DFT results

cubic TiV₃N₄ [Pm3̄m] | PBEsol | unit cell volume (Z = 1) 69.35 Å³
trigonal MgBeZn₂O₄ [P3m1] | PBEsol+U | conventional cell volume 82.53 Å³ | number of formula units Z 1 | volume per atom 10.32 Å³
rhombohedral WMo₃ [R3̄m] | PBE | cell volume V (hexagonal axes) 190.9 Å³ | number of atoms in the cell 12
LiBaAs [P-6m2] | LDA | unit cell volume 76.65 Å³ | number of atoms in the cell 3
Mn7SiO12 [I41/acd] | LAK | cell volume V 1709 Å³ | number of formula units Z 8
Lu7HfCu8Si8 [P-3m1] | r2SCAN | volume of the conventional unit cell (24 atoms) 409.2 Å³
monoclinic MnO₂ [C2/m] | r2SCAN | unit cell volume 1321 Å³ | number of formula units Z 30
Na3Ca3P2Sb [P-62m] | AM05 | conventional cell volume (9 atoms) 218.9 Å³
orthorhombic ZrGe₃O₈ [Cmmm] | PBE | volume of the conventional unit cell (24 atoms) 254.3 Å³
In5SnSb3Te [P1] | r2SCAN+rVV10 | unit cell volume 351.5 Å³ | number of formula units Z 1
tetragonal TiZnCd₂ [P4/mmm] | HSE03 | volume of the conventional unit cell 73.15 Å³ | number of formula units Z 1 | volume per atom 18.29 Å³
monoclinic AlBO₃ [C2/m] | r2SCAN | unit cell volume 150.2 Å³ | number of atoms in the cell 20
tetragonal LiCdPTe₄ [I4̄] | r2SCAN | cell volume (Z = 2) 479.2 Å³ | volume per atom 34.23 Å³
orthorhombic GaAl₆PAs₆ [Imm2] | PBE | unit cell volume (28 atoms) 648.8 Å³ | volume per atom 23.17 Å³
BAl2As3 [P3m1] | PET-OMat-S+D3(BJ) (machine-learned potential) | cell volume V (Z = 1) 118.6 Å³
tetragonal Al₄P₃As [P4̄m2] | PBEsol | volume of the unit cell 168.1 Å³ | number of formula units Z 1 | volume per atom 21.01 Å³
hexagonal TaTiN₂ [P6̄] | SevenNet-0 (machine-learned potential) | cell volume V (Z = 3) 132.3 Å³ | volume per atom 11.03 Å³
wurtzite HgSe | AM05 | unit cell volume (Z = 2) 119.0 Å³
Ni6GeSi2 [P-62m] | r2SCAN | unit-cell volume (Z = 1) 99.30 Å³
rhombohedral Cu₃Zr₂N₂S₃ [R3m] | r2SCAN | volume of the unit cell (hexagonal axes) 450.3 Å³ | number of formula units Z 3
tetragonal HfIn₃ [I4/mmm] | r2SCAN | conventional cell volume (Z = 2) 176.3 Å³
tetragonal TiNi [I4/mmm] | r2SCAN | volume of the conventional unit cell (Z = 16) 428.8 Å³
cubic TmPt₂ [Fd3̄m] | PBE | unit-cell volume (Z = 8) 446.6 Å³
tetragonal MgLa₂Hg₃ [P4/mmm] | LDA | volume of the conventional unit cell 145.2 Å³ | number of atoms in the cell 6
sursassite (Mn₂Al₃Si₃O₁₁(OH)₃) | r2SCAN0 | unit-cell volume (Z = 2) 447.5 Å³ | volume per atom 8.950 Å³
monoclinic Y₄SbO₄Cl [P2/m] | MACE-MPA-0 (machine-learned potential) | unit-cell volume (10 atoms) 186.8 Å³
cubic Mn₆FeInO₂ [Fm3̄m] | PET-OMat-S (machine-learned potential) | unit-cell volume (40 atoms) 663.5 Å³ | volume per atom 16.59 Å³
PrMn2Sb3O12 [P2] | r2SCAN | conventional cell volume (18 atoms) 230.2 Å³
Zr2ZnN [R-3m] | PBEsol | unit cell volume (hexagonal axes, 12 atoms) 188.5 Å³
tetragonal BaZrN₂ [I4̄2d] | PET-MAD-S 1.6 (machine-learned potential) | volume of the conventional unit cell (16 atoms) 309.5 Å³ | volume per atom 19.34 Å³
cubic K₂GaBO₄ [F4̄3m] | PBEsol | volume of the unit cell (32 atoms) 431.6 Å³
monoclinic Te₃SeO₈ [Pm] | MACE-MPA-0+D3(BJ) (machine-learned potential) (remark: doubtful: it relaxed to a cell whose proportions differ from the given one's by over 8%) | cell volume 184.3 Å³ | number of atoms in the cell 12